DFT results

DFT (r2SCAN) gives Ti on Hf's site next to interstitial H in HfSiO4 (I41/amd) a (+/0) CTL above the VBM of 2.95 eV, a (0/2−) CTL above the VBM of 4.35 eV and a (2−/3−) CTL above the VBM of 5.75 eV.
DFT (r2SCAN) predicts that Ag5SF4 (I4/m) has an electron occupation of the 4d subshell per silver atom of 9.8, a centre of gravity of the occupied Ag 4d states with respect to the Fermi energy of -2.57 eV, an electron occupation of the 3p subshell per sulfur atom of 4.8, a centre of gravity of the occupied S 3p states with respect to the Fermi energy of -3.70 eV, an electron occupation of the 2p subshell per fluorine atom of 5.7 and a centre of gravity of the occupied F 2p states with respect to the Fermi energy of -4.25 eV.
DFT (r2SCAN) predicts that Ga4SrY (I-4m2) has an a-axis lattice constant of 4.268 Å, a cell parameter along the c axis of 15.00 Å, a mass density of 5.536 g/cc, a mean NN distance of 2.719 Å and a minimum nearest-neighbour distance of 2.418 Å.
r2SCAN+U predicts that BFeO4Pb (Pnma) (at 600 K) has a median mean free path Λ of thermal energy carriers of 16 nm, a median group velocity v_g of the heat carriers of 2.0 km/s and a median heat-carrier lifetime of 6.5 ps.
r2SCAN+rVV10 predicts that La10Se19 (P42/n) has a m_h* (ab plane) of 0.44 m0.
r2SCAN+U predicts that thallium(I) hexanitrocobaltate(III) (Fm-3) has an energy offset between the first and second valence bands of 0.90 eV.
DFT (r2SCAN) gives tellurium dissolved at low concentration in B2NiTa (Pnma) (remark: it replaces Ta; with a chemical potential of -1.97 eV for the replaced atom) an impurity solution energy relative to its pure element of 5.67 eV.
PET-OMAD-S (machine-learned potential) gives Al5As2Sb3 (R-3m) (-3% biaxial strain in the (11-20) plane, other dimensions held) a lowest zone-centre optic mode frequency (negative when imaginary) of 58.96 cm-1.